Simulation summary

Task: estimate the PBE result for Se$_2$TeZn$_3$ (P$\bar{3}$m1, No. 164).
Answer: unit cell volume 125.3 Å³, number of formula units Z 1 and volume per atom 20.88 Å³

Task: estimate the MACE-MPA-0+D3(BJ) (machine-learned potential) result for ordered Sn$_{0.25}$Si$_{0.75}$O$_2$ (P2/m, No. 10).
Answer: conventional cell volume (12 atoms) 107.7 Å³ and volume per atom 8.972 Å³

Task: estimate the rVV10 result for COTe (R3m, No. 160).
Answer: unit cell volume (hexagonal axes, 9 atoms) 236.0 Å³

Task: estimate the r²SCAN result for CaFMnO$_4$Si (P$\bar{1}$, No. 2).
Answer: cell volume (16 atoms) 189.1 Å³

Q: What does CHGNet 0.3.0 (machine-learned potential) give for TiBiSc₂O₆ (R3, rhombohedral)?
A: The volume of the unit cell (hexagonal axes, 30 atoms) is 381.1 Å³ and the volume per atom is 12.70 Å³.

Task: estimate the MACE-MPA-0 (machine-learned potential) result for GeO$_4$Sn (P2$_1$/c, No. 14).
Answer: conventional cell volume 133.1 Å³ and number of formula units Z 2

Task: estimate the PET-OMAD-S (machine-learned potential) result for Ba$_2$S$_3$SeTe$_2$ (Fmm2, No. 42).
Answer: unit cell volume 898.9 Å³ and number of formula units Z 4

Q: What does PBEsol give for Al$_4$NbSb$_4$Sc$_2$V (C222, No. 21)?
A: The volume of the conventional unit cell (24 atoms) is 455.2 Å³.